First-principles data

KNiIO6 (P312), electrons
functional: HSE06 + SOC
Seebeck coefficient at 600 K (doping 1e+18 per cm³): -803 μV/K
Seebeck coefficient at 600 K (doping 1e+19 per cm³): -604 μV/K
Seebeck coefficient at 600 K (doping 1e+20 per cm³): -406 μV/K
Seebeck coefficient at 600 K (doping 1e+21 per cm³): -208 μV/K

AlCoLa₂O₆ (R3̄), p-type carriers
functional: r2SCAN+U + SOC
Seebeck coefficient at 600 K (doping 1e+18 per cm³): 869 μV/K
Seebeck coefficient at 600 K (doping 1e+19 per cm³): 671 μV/K
Seebeck coefficient at 600 K (doping 1e+20 per cm³): 472 μV/K
Seebeck coefficient at 600 K (doping 1e+21 per cm³): 276 μV/K

Hf₃Sr₂O₈ (C2/m), conduction electrons
functional: HSE06 + SOC
Seebeck coefficient at 600 K (doping 1e+18 per cm³): -670 μV/K
Seebeck coefficient at 600 K (doping 1e+19 per cm³): -472 μV/K
Seebeck coefficient at 600 K (doping 1e+20 per cm³): -278 μV/K
Seebeck coefficient at 600 K (doping 1e+21 per cm³): -112 μV/K

InPO₄·H₂O (P1̄), p-type carriers
functional: HSE06 + SOC
remark: The holes are so heavy that they may hop rather than move in bands, which the calculation assumes
Seebeck coefficient at 600 K (doping 1e+18 per cm³): 796 μV/K
Seebeck coefficient at 600 K (doping 1e+19 per cm³): 597 μV/K
Seebeck coefficient at 600 K (doping 1e+20 per cm³): 399 μV/K
Seebeck coefficient at 600 K (doping 1e+21 per cm³): 202 μV/K

In2Ge2O7 (Fd-3m), electrons
functional: r2SCAN + SOC
Seebeck coefficient at 600 K (doping 1e+18 per cm³): -393 μV/K
Seebeck coefficient at 600 K (doping 1e+19 per cm³): -204 μV/K
Seebeck coefficient at 600 K (doping 1e+20 per cm³): -66 μV/K

C₆H₆AgClN₄O₄ (P1̄), conduction electrons
functional: HSE06 + SOC
Seebeck coefficient at 600 K (doping 1e+18 per cm³): -731 μV/K
Seebeck coefficient at 600 K (doping 1e+19 per cm³): -533 μV/K
Seebeck coefficient at 600 K (doping 1e+20 per cm³): -334 μV/K
Seebeck coefficient at 600 K (doping 1e+21 per cm³): -134 μV/K

MgBa₂P₂ (Cmc2₁), p-type carriers
functional: HSE06 + SOC
Seebeck coefficient at 600 K (doping 1e+18 per cm³): 598 μV/K
Seebeck coefficient at 600 K (doping 1e+19 per cm³): 402 μV/K
Seebeck coefficient at 600 K (doping 1e+20 per cm³): 224 μV/K
Seebeck coefficient at 600 K (doping 1e+21 per cm³): 101 μV/K

α-NaFeO2-type BiKS₂, conduction electrons
functional: r2SCAN + SOC
remark: The undoped crystal's own electrons and holes change the coefficient by 10 μV/K or more up to 10¹⁸ per cm³ at 900 K, and the second set's often at heavier doping and lower temperature too. Those values hang on the gap, and on giving electrons and holes the same relaxation time. r2SCAN usually makes a gap too narrow. HSE06 gives these bands a gap of 1.54 eV
Seebeck coefficient at 600 K (doping 1e+18 per cm³): -501 μV/K
Seebeck coefficient at 600 K (doping 1e+19 per cm³): -306 μV/K
Seebeck coefficient at 600 K (doping 1e+20 per cm³): -135 μV/K

Bi₂Ge₃Te₆ (R3m), conduction electrons
functional: HSE06 + SOC
Seebeck coefficient at 600 K (doping 1e+18 per cm³): -20 μV/K
Seebeck coefficient at 600 K (doping 1e+19 per cm³): -25 μV/K
Seebeck coefficient at 600 K (doping 1e+20 per cm³): -65 μV/K
Seebeck coefficient at 600 K (doping 1e+21 per cm³): -60 μV/K

WAg₃O₃F₃ (R3), conduction electrons
functional: HSE06 + SOC
Seebeck coefficient at 600 K (doping 1e+18 per cm³): -539 μV/K
Seebeck coefficient at 600 K (doping 1e+19 per cm³): -343 μV/K
Seebeck coefficient at 600 K (doping 1e+20 per cm³): -160 μV/K
Seebeck coefficient at 600 K (doping 1e+21 per cm³): -49 μV/K

ordered In₁.₅Ga₀.₅O₃ (R3̄), conduction electrons
functional: r2SCAN + SOC
Seebeck coefficient at 600 K (doping 1e+18 per cm³): -386 μV/K
Seebeck coefficient at 600 K (doping 1e+19 per cm³): -198 μV/K
Seebeck coefficient at 600 K (doping 1e+20 per cm³): -63 μV/K

ordered Mg₀.₂₅Zn₀.₇₅F₂ (Cm), p-type carriers
functional: r2SCAN + SOC
Seebeck coefficient at 600 K (doping 1e+18 per cm³): 763 μV/K
Seebeck coefficient at 600 K (doping 1e+19 per cm³): 565 μV/K
Seebeck coefficient at 600 K (doping 1e+20 per cm³): 366 μV/K
Seebeck coefficient at 600 K (doping 1e+21 per cm³): 169 μV/K

BaSiAs₂O₈ (C2/m), p-type carriers
functional: r2SCAN + SOC
Seebeck coefficient at 600 K (doping 1e+18 per cm³): 765 μV/K
Seebeck coefficient at 600 K (doping 1e+19 per cm³): 567 μV/K
Seebeck coefficient at 600 K (doping 1e+20 per cm³): 368 μV/K
Seebeck coefficient at 600 K (doping 1e+21 per cm³): 171 μV/K

high-pressure delta-V₂O₅, p-type carriers
functional: HSE06 + SOC
Seebeck coefficient at 600 K (doping 1e+18 per cm³): 730 μV/K
Seebeck coefficient at 600 K (doping 1e+19 per cm³): 532 μV/K
Seebeck coefficient at 600 K (doping 1e+20 per cm³): 336 μV/K
Seebeck coefficient at 600 K (doping 1e+21 per cm³): 165 μV/K

AgBSe2 (P-1), holes
functional: r2SCAN + SOC
remark: The undoped crystal's own electrons and holes change the coefficient by 10 μV/K or more up to 10¹⁸ per cm³ at 900 K, and the second set's often at heavier doping and lower temperature too. Those values hang on the gap, and on giving electrons and holes the same relaxation time. r2SCAN usually makes a gap too narrow. HSE06 gives these bands a gap of 1.67 eV
Seebeck coefficient at 600 K (doping 1e+18 per cm³): 623 μV/K
Seebeck coefficient at 600 K (doping 1e+19 per cm³): 426 μV/K
Seebeck coefficient at 600 K (doping 1e+20 per cm³): 237 μV/K
Seebeck coefficient at 600 K (doping 1e+21 per cm³): 87 μV/K

Aurivillius-phase Ta₂Bi₂BaO₉ (I4/mmm), conduction electrons
functional: HSE06 + SOC
Seebeck coefficient at 600 K (doping 1e+18 per cm³): -625 μV/K
Seebeck coefficient at 600 K (doping 1e+19 per cm³): -428 μV/K
Seebeck coefficient at 600 K (doping 1e+20 per cm³): -234 μV/K
Seebeck coefficient at 600 K (doping 1e+21 per cm³): -57 μV/K

Ag₆SiO₈S (I4₁/amd), conduction electrons
functional: r2SCAN + SOC
remark: The undoped crystal's own electrons and holes change the coefficient by 10 μV/K or more up to 10¹⁹ per cm³ at 300 K, up to 10²⁰ at 600 K and up to 10²⁰ at 900 K, and the second set's often at heavier doping and lower temperature too. Those values hang on the gap, and on giving electrons and holes the same relaxation time. r2SCAN usually makes a gap too narrow. HSE06 gives these bands a gap of 0.90 eV
Seebeck coefficient at 600 K (doping 1e+18 per cm³): -79 μV/K
Seebeck coefficient at 600 K (doping 1e+19 per cm³): -105 μV/K
Seebeck coefficient at 600 K (doping 1e+20 per cm³): -142 μV/K
Seebeck coefficient at 600 K (doping 1e+21 per cm³): -45 μV/K

Ti₂Y₂O₅Se₂ (I4/mmm), conduction electrons
functional: r2SCAN + SOC
remark: The undoped crystal's own electrons and holes change the coefficient by 10 μV/K or more up to 10¹⁹ per cm³ at 600 K and up to 10²⁰ at 900 K, and the second set's often at heavier doping and lower temperature too. Those values hang on the gap, and on giving electrons and holes the same relaxation time. r2SCAN usually makes a gap too narrow. HSE06 gives these bands a gap of 1.13 eV
Seebeck coefficient at 600 K (doping 1e+18 per cm³): -127 μV/K
Seebeck coefficient at 600 K (doping 1e+19 per cm³): -380 μV/K
Seebeck coefficient at 600 K (doping 1e+20 per cm³): -235 μV/K
Seebeck coefficient at 600 K (doping 1e+21 per cm³): -61 μV/K

Cu2ZnSnS4 (P-42m), holes
functional: HSE06 + SOC
Seebeck coefficient at 600 K (doping 1e+18 per cm³): 670 μV/K
Seebeck coefficient at 600 K (doping 1e+19 per cm³): 472 μV/K
Seebeck coefficient at 600 K (doping 1e+20 per cm³): 280 μV/K
Seebeck coefficient at 600 K (doping 1e+21 per cm³): 119 μV/K

KNdTe2 (R-3m), holes
functional: r2SCAN + SOC
Seebeck coefficient at 600 K (doping 1e+18 per cm³): 506 μV/K
Seebeck coefficient at 600 K (doping 1e+19 per cm³): 312 μV/K
Seebeck coefficient at 600 K (doping 1e+20 per cm³): 147 μV/K
Seebeck coefficient at 600 K (doping 1e+21 per cm³): 55 μV/K

K₃Rh(C₂O₄)₂Cl₂·4H₂O (C2/m), conduction electrons
functional: r2SCAN + SOC
remark: The electrons are so heavy that they may hop rather than move in bands, which the calculation assumes
Seebeck coefficient at 600 K (doping 1e+18 per cm³): -744 μV/K
Seebeck coefficient at 600 K (doping 1e+19 per cm³): -546 μV/K
Seebeck coefficient at 600 K (doping 1e+20 per cm³): -346 μV/K
Seebeck coefficient at 600 K (doping 1e+21 per cm³): -132 μV/K

Ta₂ZnO₆ (Pbcn), conduction electrons
functional: HSE06 + SOC
Seebeck coefficient at 600 K (doping 1e+18 per cm³): -694 μV/K
Seebeck coefficient at 600 K (doping 1e+19 per cm³): -496 μV/K
Seebeck coefficient at 600 K (doping 1e+20 per cm³): -300 μV/K
Seebeck coefficient at 600 K (doping 1e+21 per cm³): -126 μV/K

hexagonal BiRb₃, p-type carriers
functional: r2SCAN + SOC
remark: The undoped crystal's own electrons and holes change the coefficient by 10 μV/K or more up to 10²⁰ per cm³ at 300 K, up to 10²¹ at 600 K and up to 10²¹ at 900 K, and the second set's often at heavier doping and lower temperature too. Those values, of which some even have their sign reversed, hang on the overlap, and on giving electrons and holes the same relaxation time. r2SCAN can close a real gap. HSE06 gives these bands no gap
Seebeck coefficient at 600 K (doping 1e+18 per cm³): -69 μV/K
Seebeck coefficient at 600 K (doping 1e+19 per cm³): -67 μV/K
Seebeck coefficient at 600 K (doping 1e+20 per cm³): -17 μV/K
Seebeck coefficient at 600 K (doping 1e+21 per cm³): 140 μV/K

TaInSrO₅ (C2/c), conduction electrons
functional: HSE06 + SOC
Seebeck coefficient at 600 K (doping 1e+18 per cm³): -489 μV/K
Seebeck coefficient at 600 K (doping 1e+19 per cm³): -294 μV/K
Seebeck coefficient at 600 K (doping 1e+20 per cm³): -122 μV/K